Simulation summary

Crystal, Symmetry, Theory, Result
KLiSrH4, "I4mm, #107", DFT-r2SCAN, volume of the conventional unit cell (Z = 2) 204.1 Å³; volume per atom 14.58 Å³
Si2Ge3C, Imm2, MS-B86bl, unit-cell volume (Z = 2) 215.8 Å³
WRu2Pt, "P4/mmm, #123", WC, conventional cell volume 57.07 Å³; number of atoms in the cell 4
In4AlN3Sb2, Imm2, DFT-r2SCAN, unit cell volume 420.5 Å³; number of formula units Z 2
Cs2Te2, "P-62m, #189", r2SCAN+rVV10, cell volume V (12 atoms) 628.2 Å³
half-Heusler MnIrSn, -, DFT-r2SCAN, volume of the conventional unit cell 231.0 Å³; number of atoms in the cell 12; volume per atom 19.25 Å³
NbTaSi2, P4/mmm, DFT (LDA), volume of the unit cell 64.93 Å³; number of formula units Z 1; volume per atom 16.23 Å³
BaSrLa4O8, "Pmc21, #26", DFT-r2SCAN, unit cell volume 485.2 Å³; number of atoms in the cell 28; volume per atom 17.33 Å³
B2AsSb, "R3m, #160", DFT-PBE, "unit cell volume (hexagonal axes, Z = 3) 198.6 Å³"
P2O3, "P21/c, #14", r2SCAN+rVV10, conventional cell volume (Z = 4) 279.4 Å³; volume per atom 13.97 Å³
NiInF6, "P2/c, #13", r2SCAN+U, unit cell volume 198.4 Å³; number of atoms in the cell 16
Ba3V4S13, "C2/c, #15", r2SCAN+rVV10, volume of the unit cell (Z = 4) 2109 Å³
Nb10Ge7, P-3m1, DFT-r2SCAN, volume of the unit cell 853.2 Å³; number of atoms in the cell 51
Sr2Fe2OSe2F2, "I4/mmm, #139", PET-OMat-S (machine-learned potential), unit cell volume 326.7 Å³; number of atoms in the cell 18; volume per atom 18.15 Å³
Sc2SnSe4, "C2/m, #12", PET-OMAD-S (machine-learned potential), unit cell volume 358.0 Å³; number of formula units Z 2; volume per atom 25.57 Å³
Y2Pt3Al4Ge, "P-4m2, #115", DFT-r2SCAN, volume of the conventional unit cell 184.8 Å³; number of formula units Z 1; volume per atom 18.48 Å³
BaYGaTaN3, "P21/m, #11", DFT-PBEsol, unit cell volume 485.8 Å³; number of atoms in the cell 28
Ge2Bi2S2Te3, Cm, SevenNet-0 (machine-learned potential), cell volume V (18 atoms) 553.2 Å³
TiCr3Al2C2, "P3m1, #156", MACE-MPA-0 (machine-learned potential), conventional cell volume 93.79 Å³; number of atoms in the cell 8; volume per atom 11.72 Å³
Pb2SnS2Te, "Immm, #71", DFT-PBE, cell volume V 346.5 Å³; number of atoms in the cell 12
C17H12Cl5N4Re, P-1, r2SCAN+rVV10, unit cell volume 973.4 Å³; number of formula units Z 2
Ni3RhAl4, "Im-3m, #229", DFT-r2SCAN, unit cell volume (Z = 2) 195.4 Å³
InGeBi, Cm, DFT-PBEsol, unit cell volume (12 atoms) 307.9 Å³; volume per atom 25.66 Å³
CuGaI4, "I-4, #82", DFT-r2SCAN, volume of the unit cell 454.1 Å³; number of formula units Z 2
MgPdAu2, "P4/mmm, #123", DFT-r2SCAN, conventional cell volume (Z = 1) 65.36 Å³
Ti3CN2, "Immm, #71", DFT-PBE, unit cell volume 117.3 Å³; number of atoms in the cell 12; volume per atom 9.778 Å³
MgZn4Te5, "P3m1, #156", HSEsol, unit cell volume 578.8 Å³; number of atoms in the cell 20
alpha-Mg2SiO4, -, DFT-HSE06, unit cell volume (Z = 4) 289.8 Å³
Sn5Ge10C, "P3m1, #156", GFN1-xTB (tight binding), unit cell volume 404.0 Å³; number of atoms in the cell 16
CoSc2O, "R-3m, #166", DFT-PBEsol, conventional cell volume (hexagonal axes) 158.6 Å³; number of atoms in the cell 12
Si4CGe3, "Cm, #8", vdW-DF3-opt1, unit cell volume (Z = 2) 292.1 Å³
AgSn2Sb2, "C2/m, #12", r2SCAN+rVV10, unit-cell volume (Z = 2) 277.2 Å³